Calculated properties

With r2SCAN meta-GGA, we obtain for a neutral native La interstitial (La_i) in monoclinic Mg-La-In compound MgLa6In (space group Cm, #8) (24-atom cell) a mean density of states in a window of roughly ±0.4 eV centred on EF of 1.183 states/eV per atom.
Calculations on CuAu-ordered GaAlAs2 (space group P-4m2) (+1.6% uniaxial strain along [001], other dimensions held) with DFT (PBE) (remark: doubtful) yield an average electron effective mass of 0.07 mₑ.